Calculated properties

Within HSE06, a Cl–C defect pair (Cl_{C}–C_{i}) in 4H-carborundum (remark: Cl_C–C_i(0) has rearranged away from the named sites) is found to have an E_bind for (Cl_{C}-C_{i})⁰ formed from Cl_{C}⁰ + C_{i}⁰ (positive means attraction) of 3.95 eV. Pb2CuO4 (space group I4/mmm) was studied in HSE06, where its formation energy equals -0.46 eV atom⁻¹. RbAuC2 (space group P4/mmm) was studied in r²SCAN shifted to the HSE06 gap, where its calculated onset energy in excess of the band gap E_g equals 0.12 eV, its lowest photon energy with direct absorption coefficient α_dir ≥ 10 μm⁻¹ equals 3.20 eV, its direct optical absorption coefficient α at λ = 589 nm equals 0.00 per μm and its ideal solar cell efficiency for a 0.5 μm thick absorber with direct absorption only equals 3.4 %. Within r2SCAN, Ti6Fe7Al16 (space group Fm-3m) is found to have a bulk modulus of 122 GPa.